{"formula": "Zn₂PbS₃ (zinc lead sulfide)", "sg": "P3̄m1, No. 164", "xc": "PBEsol", "cell volume (Z = 1) [Å³]": 111.8}
{"formula": "Ta2CTe2", "sg": "R-3m", "xc": "rVV10", "cell volume (hexagonal axes, 15 atoms) [Å³]": 310.8}
{"formula": "CsAgC₂ (cesium silver carbide)", "sg": "P4₂/mmc, No. 131", "xc": "r2SCAN+rVV10", "cell volume [Å³]": 231.1, "number of atoms in the cell": 8}
{"formula": "SrMgZn₂F₈ (strontium magnesium zinc fluoride)", "sg": "Cmmm, No. 65", "xc": "r2SCAN+D3(BJ)+SOC", "cell volume [Å³]": 310.1, "number of formula units Z": 2, "volume per atom [Å³]": 12.92}
{"formula": "B27 SiTi", "xc": "optB86b-vdW", "cell volume [Å³]": 118.1, "number of formula units Z": 4, "volume per atom [Å³]": 14.76}
{"formula": "CaY₂As₂ (calcium yttrium arsenide)", "sg": "P4/mbm, No. 127", "xc": "r2SCAN+D3(BJ)", "cell volume [Å³]": 240.5, "number of atoms in the cell": 10}
{"formula": "B₂InO₆Tl", "sg": "R3̄, No. 148", "xc": "r2SCAN", "cell volume (hexagonal axes) [Å³]": 330.0, "number of formula units Z": 3}
{"formula": "Au₂ZnSnS₄ (gold zinc tin sulfide)", "sg": "P4̄2c, No. 112", "xc": "PBEsol", "cell volume [Å³]": 353.4, "number of atoms in the cell": 16}
{"formula": "F₂O₄Ru₂V", "sg": "Pbcn, No. 60", "xc": "r2SCAN+U", "cell volume [Å³]": 392.4, "number of formula units Z": 4}
{"formula": "Ti₃SnO₈ (titanium tin oxide)", "sg": "Immm, No. 71", "xc": "r2SCAN+rVV10", "cell volume [Å³]": 258.5, "number of formula units Z": 2}
{"formula": "karrooite (MgO₅Ti₂)", "xc": "PBEsol, at 300 K with vibrations, on the crystal relaxed again in that", "cell volume [Å³]": 365.8, "number of atoms in the cell": 32, "volume per atom [Å³]": 11.43}
{"formula": "KGdTe₂ (potassium gadolinium telluride)", "sg": "R3̄m, No. 166", "xc": "MACE-MPA-0 (machine-learned potential)", "cell volume (hexagonal axes, 12 atoms) [Å³]": 444.2, "volume per atom [Å³]": 37.02}
{"formula": "orthorhombic tridymite (O₂Si)", "sg": "C222₁, No. 20", "xc": "PET-OMat-S (machine-learned potential)", "cell volume [Å³]": 374.8, "number of atoms in the cell": 24}
{"formula": "Rb₂PdCl₄ (rubidium palladium chloride)", "sg": "P4/mmm, No. 123", "xc": "r2SCAN+rVV10", "cell volume (7 atoms) [Å³]": 219.5}
{"formula": "O₄SiSn", "sg": "I4₁md, No. 109", "xc": "PBEsol", "cell volume [Å³]": 240.9, "number of formula units Z": 4}
{"formula": "GeSSe", "sg": "P2₁/c, No. 14", "xc": "HSE06+D3", "cell volume (Z = 4) [Å³]": 333.2}